DFT results

| Formula | Symmetry | Theory | Result |
|---|---|---|---|
| Rb3Ni6S8 | Amm2 | r²SCAN+rVV10 | cell volume V (Z = 2) 767.7 Å³ |
| Au₄In₃Sn₃ | Cm | r²SCAN | unit-cell volume (Z = 2) 472.6 Å³ |
| La₃Mg₉Ag₂ | Immm | r²SCAN | volume of the unit cell 717.4 Å³; number of formula units Z 2 |
| EuPtGe₃ | I4mm | PBEsol | volume of the unit cell (Z = 2) 196.1 Å³ |
| BeIn2SiN4 | I-42m | HSE06 | unit cell volume (16 atoms) 185.3 Å³ |
| CaSnN₂ | R3̄m | r²SCAN | volume of the unit cell (hexagonal axes) 156.7 Å³; number of atoms in the cell 12 |
| CoSn | P6₃/mmc | r²SCAN | unit-cell volume 69.20 Å³; number of atoms in the cell 4 |
| BaPbTi2O6 | Pmm2 | PBE+U | unit-cell volume (10 atoms) 131.1 Å³ |
| Hg₂CdSbF₆ | P3̄1m | r²SCAN+rVV10 | conventional cell volume 163.2 Å³; number of formula units Z 1 |
| K₂Pa₂S₅ | Cmce | r²SCAN+rVV10 | unit cell volume (Z = 4) 882.7 Å³ |
| Ca₃PtAs₂ | Pnma | r²SCAN | unit cell volume (Z = 4) 579.8 Å³ |
| HfO2 | Pbcn | PBE | cell volume (12 atoms) 149.6 Å³ |
| NaMoO₃ | P1̄ | r²SCAN+U | unit cell volume (Z = 2) 127.4 Å³ |
| NaNiH₃ | Pm3̄m | r²SCAN | unit cell volume 38.85 Å³; number of atoms in the cell 5; volume per atom 7.770 Å³ |
| Sr5GdMg6O12 | P21/m | r²SCAN | unit cell volume (Z = 2) 631.2 Å³ |
| C₃H₇SbO₂ | P1̄ | rVV10 | cell volume (26 atoms) 295.6 Å³ |